Simulation summary

We ran GGA-PBEsol on an IrRh$_2$(001) slab in I4$_1$/amd, no. 141 (22.8 Å slab) and found that its electronic DOS in a window of about ±0.2 eV centered on the Fermi energy is 1.290 states/eV per atom. We ran r²SCAN on La$_2$SiBC in P2$_1$/m, no. 11 and found that its interband part of Im ε(ω) at a photon energy of 3 eV is 9.3 and its interband part of Im ε(ω) at a photon energy of 5 eV is 8.9.